Computed values

| compound | space group | theory | result |
|---|---|---|---|
| SrZnSi | P6₃/mmc | DFT-r2SCAN | unit cell volume 142.8 Å³; number of atoms in the cell 6; volume per atom 23.80 Å³ |
| rock-salt LaTe | Fm-3m | AM05 | unit cell volume 261.8 Å³; number of formula units Z 4 |
| Y₂CoAuC | Cmmm | DFT-PBEsol | unit cell volume (10 atoms) 175.6 Å³ |
| InGaSeTe | P-6m2 | PBE+D3(BJ) | conventional cell volume 235.5 Å³; number of formula units Z 2; volume per atom 29.43 Å³ |
| ordered AlAs₀.₅P₀.₅ | P3m1 | DFT-PBE | conventional cell volume (4 atoms) 88.83 Å³ |
| CsCuF₃ | C2/c | DFT-r2SCAN | cell volume 363.0 Å³; number of formula units Z 4 |
| GeSi₅ | P2/m | SevenNet-0 (machine-learned potential) | unit cell volume (12 atoms) 250.7 Å³; volume per atom 20.89 Å³ |
| Pb2CGe | Fmm2 | DFT-PBEsol | volume of the unit cell 429.9 Å³; number of formula units Z 4 |
| PtGaAl | F-43m | DFT-PBEsol | volume of the unit cell (12 atoms) 205.7 Å³ |
| Sn₂GeO₆ | Pbcn | DFT-HSE06 | unit cell volume 390.2 Å³; number of atoms in the cell 36; volume per atom 10.84 Å³ |
| NbO₂ | C2/m | DFT-r2SCAN | unit cell volume (Z = 8) 324.6 Å³ |
| HfPtCuIn | F-43m | DFT-r2SCAN | conventional cell volume (Z = 4) 271.4 Å³ |